Computed values

At the r2SCAN level, Ta3CrGa2C2 (P3m1) shows an energy of formation of -0.45 eV/atom.
According to r2SCAN, La2MgCu4Si3 (P-4m2) has a states at the Fermi level of 0.42 per eV per atom.
At the r2SCAN+rVV10 level, Ga2HgCaCl8 (R-3, rhombohedral) shows an electrons per atom (filled shells, Hg 5d) of 10, a band centre from the valence band top (filled shells, Hg 5d) of -3.87 eV, an electrons per atom (filled shells, Ga 4s) of 0.8, a band centre from the valence band top (filled shells, Ga 4s) of -9.82 eV, an electrons per atom (filled shells, Ga 4p) of 1.5 and an electrons per atom (filled shells, Cl 3p) of 5.5.
According to HSE06 + spin-orbit coupling, electron carriers in ordered Hg0.2Cd0.8Se (R3m, rhombohedral) has a Seebeck coefficient at 600 K (doping 1e+18 per cm³) of -278 μV/K and a Seebeck coefficient at 600 K (doping 1e+19 per cm³) of -115 μV/K.
At the r2SCAN with HSE06 band edges level, the point defect Sr(Y) in Al4Y2Sr6O15 (C2, monoclinic) (remark: further charges may be stable) shows a zero phonon line (electron capture at charge 0) of 4.40 eV, a relaxation energy (electron capture at charge 0) of 1.17 eV, a mean phonon energy (electron capture at charge 0) of 56 meV, a lower bound on the Huang Rhys factor (electron capture at charge 0) of 21.0, a classical barrier to nonradiative capture (electron capture at charge 0) of 2.24 eV and an emission peak if radiative (electron capture at charge 0) of 3.24 eV.
According to r2SCAN+rVV10, Ba3PN (Pmc21) has a nearest neighbours (Ba–N) of 2.53 Å and a nearest neighbours (Ba–P) of 3.32 Å.
According to r2SCAN, Bi2S3O12 (C2/c, monoclinic) has a mean Bader charge (Bi) of 2.23 e, a mean Bader charge (S) of 4.09 e and a mean Bader charge (O) of -1.39 e.
At the LDA (VWN) level, AlGaNAs (Pmm2, orthorhombic) shows a theoretical band gap of 0.00 eV.
According to r2SCAN+rVV10, LiPb2NpTe4 (P2/m) has a nearest neighbours (Li–Te) of 3.08 Å, a nearest neighbours (Np–Te) of 3.12 Å and a nearest neighbours (Pb–Te) of 3.22 Å.
At the HSE06 level, Y4Se3S (Cmmm) shows a theoretical band gap of 0.00 eV.
According to MACE-MPA-0 (machine-learned potential), Zr5Se2S2 (C2/m, monoclinic) has a transverse speed of sound in a polycrystal of 2.347 km/s and an elastic Debye temperature of 282.1 K.
At the r2SCAN+rVV10 level, C15H13ClN2OS (P-1) shows an energy above hull of 254 meV/atom, a cohesive energy of 5.00 eV/atom and a density of 1.48 g/cm³.